Computed values

formula  symmetry  method  remark  result
Y2Fe2Si2B  C2/m  DFT (r2SCAN)  The state that began with all its spins parallel has lost its moments, and lies 29 meV per spin above this order in r2SCAN, which is far less than parallel spins do in the model. So its spins don't follow the model, and none of these values can be relied on  mean spins with what they induce (Fe) 0.81 μB
Ta8Mn  I4/mmm  DFT (r2SCAN)  -  mean spins with what they induce (Mn) 1.77 μB
AgBiMnCl6  P-31c  r2SCAN+U+rVV10  -  mean spins with what they induce (Mn) 5 μB
BiRhSbO6  P-31c  DFT (r2SCAN)  -  mean spins with what they induce (Rh) 0.92 μB
KTlFe2Cl8  C2/m  r2SCAN+U+rVV10  -  mean spins with what they induce (Fe) 5 μB
ScHfCoSi2  C2/m  DFT (r2SCAN)  -  mean spins with what they induce (Co) 0.55 μB
TiVS4  C2/m  DFT (r2SCAN)  -  mean spins with what they induce (V) 1.03 μB
ScTiAu6  Pmm2  DFT (r2SCAN)  -  mean spins with what they induce (Ti) 0.58 μB
C16H20CoO10  P-1  r2SCAN+rVV10  -  mean spins with what they induce (Co) 3 μB
Ca2TiTaO6  C2/m  r2SCAN+U  -  mean spins with what they induce (Ti) 1 μB
RbZnMoF6  Imma  r2SCAN+U  -  mean spins with what they induce (Mo) 3 μB
Rh2Pd3Pt2  C2/m  DFT (r2SCAN)  -  mean spins with what they induce (Rh) 1.21 μB; mean spins with what they induce (Pt) 0.49 μB